First-principles data

Formula, Symmetry, Method, Result
Si4C2SnGe, I-4, DFT (PBEsol), cell volume 252.1 Å³; number of formula units Z 2
BaSrF2Cl2, "Imma, #74", DFT (PBE), cell volume 538.4 Å³; number of formula units Z 4; volume per atom 22.44 Å³
RuNbO4, "Cmmm, #65", SevenNet-l3i5 (machine-learned potential), cell volume 138.0 Å³; number of formula units Z 2; volume per atom 11.50 Å³
Si2O3Cl2, C2, r²SCAN+rVV10, cell volume 1075 Å³; number of formula units Z 8
V7O5, "I4/mmm, #139", DFT (r2SCAN), cell volume 248.9 Å³; number of formula units Z 2; volume per atom 10.37 Å³
SnGeSe2, Imma, PET-OMAD-S (machine-learned potential), cell volume 763.2 Å³; number of formula units Z 8; volume per atom 23.85 Å³
LaAu4Ge3, "P4/mmm, #123", PET-OMat-S (machine-learned potential), cell volume 168.2 Å³; number of formula units Z 1
ScZr2Cu3Al3, Amm2, DFT (r2SCAN), cell volume (18 atoms) 297.1 Å³; volume per atom 16.51 Å³
cubic perovskite PbTiO3, -, RPBE, cell volume (Z = 1) 63.88 Å³; volume per atom 12.78 Å³
LiPtNiF6, "P42nm, #102", PBE+U, cell volume (18 atoms) 214.6 Å³; volume per atom 11.92 Å³
NiAs-type MoN, P63/mmc, PW91, cell volume (4 atoms) 40.47 Å³
CeRu3Al2, "P6/mmm, #191", DFT (PBE), cell volume 103.9 Å³; number of formula units Z 1
La8IrPt3Te4, "R-3m, #166", r²SCAN+rVV10, cell volume (hexagonal axes) 1467 Å³; number of formula units Z 3
K2LiP, "Cmcm, #63", DFT (PBEsol), cell volume (16 atoms) 445.8 Å³
BaTiO3, "R-3m, #166", DFT (r2SCAN), cell volume (hexagonal axes) 808.8 Å³; number of formula units Z 12
SnGe, Pmna, hybrid DFT (HSE06), cell volume 229.3 Å³; number of formula units Z 4